First-principles data

Formula, Symmetry, Case, Functional, Result
MgZr3Co4, R-3m, -, DFT (r2SCAN), formation energy relative to the convex hull 12 meV per atom; cohesion energy 4.95 eV atom⁻¹; D(E_F) 0.38 per eV per atom; band value of the electronic specific heat coefficient 7.20 mJ/(mol K²); mass density 7.06 g cm⁻³
VS, #194, -, "harmonic phonons (r²SCAN, with PBEsol+U's Born charges)", "molar heat capacity at constant volume at 298 K (harmonic, r²SCAN) 44.2 J/(mol K)"
CrPt, P4/mmm, -, PBEsol+DMFT, γ 21.04 mJ/(mol K²)
Ca6ScS8, #225, -, DFT (r2SCAN), formation energy relative to the convex hull 91 meV per atom; cohesion energy 4.92 eV atom⁻¹; D(E_F) 0.52 per eV per atom; band value of the electronic specific heat coefficient 18.3 mJ/(mol K²); mass density 2.50 g cm⁻³
VPd6Zn5, Cmmm, -, DFT (r2SCAN), formation energy relative to the convex hull 32 meV per atom; cohesion energy 3.56 eV atom⁻¹; D(E_F) 0.31 per eV per atom; band value of the electronic specific heat coefficient 8.6 mJ/(mol K²); mass density 9.96 g cm⁻³
W2RuPt, P4/mmm, -, PBEsol+DMFT, γ 5.444 mJ/(mol K²)
Hf4MoPd, P4/mmm, -, DFT (r2SCAN), formation energy relative to the convex hull 90 meV per atom; cohesion energy 6.08 eV atom⁻¹; D(E_F) 1.16 per eV per atom; band value of the electronic specific heat coefficient 16.38 mJ/(mol K²); mass density 13.18 g cm⁻³; spin-orbit-corrected formation energy per atom -0.216 eV atom⁻¹
InGa3As4, P-43m, -, r²SCAN+rVV10, vibrational contribution to the entropy at 50 K 32.8 J/(mol K); vibrational contribution to the entropy at 100 K 94.4 J/(mol K); vibrational contribution to the entropy at 200 K 198.4 J/(mol K); vibrational contribution to the entropy at 298 K 270.4 J/(mol K); vibrational contribution to the entropy at 600 K 404.8 J/(mol K); vibrational contribution to the entropy at 1000 K 505.6 J/(mol K)
Rb6TiF12, #148, -, DFT (r2SCAN), formation energy relative to the convex hull 75 meV per atom; cohesion energy 3.89 eV atom⁻¹; D(E_F) 0.73 per eV per atom; band value of the electronic specific heat coefficient 32.9 mJ/(mol K²); mass density 3.20 g cm⁻³
Zr3IrNi2Zn3, #189, "(10-10)-oriented surface, 6.1-Å-thick slab", PBEsol+DMFT, γ 25.812 mJ/(mol K²)
La5Al2Se2, #64, -, r²SCAN+rVV10, formation energy relative to the convex hull 83 meV per atom; cohesion energy 4.92 eV atom⁻¹; D(E_F) 0.92 per eV per atom; band value of the electronic specific heat coefficient 19.53 mJ/(mol K²); mass density 5.78 g cm⁻³
GdNi2P2, I4/mmm, -0.8% uniaxial strain along [100], PBEsol+DMFT, γ 4.340 mJ/(mol K²)
Hf3Ti3CoSb2, #189, -, PBEsol+DMFT, γ 17.343 mJ/(mol K²)
La3AlO, #221, -, "r²SCAN+rVV10, harmonic, at constant volume", "molar heat capacity at constant volume at 298 K (harmonic, r²SCAN) 116.5 J/(mol K)"
Sr2Co2GaGe, P4mm, -, PBEsol+DMFT, γ 11.784 mJ/(mol K²)
MgNi2AuN, P4/mmm, -, PBEsol+DMFT, γ 11.540 mJ/(mol K²)